[PBEsol] ordered LaSe0.5S0.5 (space group P4/mmm, No. 123): unit-cell volume (4 atoms) = 103.6 Å³
[PET-OMat-S (machine-learned potential)] Cu3AgCo3 (space group R3m, No. 160): unit cell volume (hexagonal axes) = 259.3 Å³, number of atoms in the cell = 21
[r2SCAN] W2EuNaO8 (space group I-4, No. 82): volume of the conventional unit cell = 311.8 Å³, number of formula units Z = 2
[vdW-DF-cx] AsSeBr (space group P2_1/m, No. 11): conventional cell volume (6 atoms) = 156.2 Å³
[PBEsol] InScO3 (space group P63/mmc): cell volume = 127.8 Å³, number of atoms in the cell = 10
[SevenNet-l3i5 (machine-learned potential)] Al3Ga3As2P4 (space group Cm, No. 8): conventional cell volume (24 atoms) = 518.6 Å³
[r2SCAN] MgY2GeO6 (space group P2_1/c, No. 14): conventional cell volume (Z = 2) = 219.0 Å³
[PBEsol] NiIrMo2Si2 (space group F-43m, No. 216): cell volume = 1460 Å³, number of atoms in the cell = 96, volume per atom = 15.20 Å³
[LDA] ordered In0.5Ga0.5Sb (space group P3m1, No. 156): unit-cell volume (4 atoms) = 123.0 Å³
[r²SCAN+rVV10] NbCaO4 (space group P-1, No. 2): conventional cell volume = 166.8 Å³, number of formula units Z = 2, volume per atom = 13.90 Å³
[PBEsol] BAlP2 (space group R3m, No. 160): volume of the conventional unit cell (hexagonal axes, Z = 3) = 190.0 Å³
[PET-OMat-S (machine-learned potential)] Al5N2P2Bi (space group I-4m2, No. 119): unit cell volume = 355.1 Å³, number of atoms in the cell = 20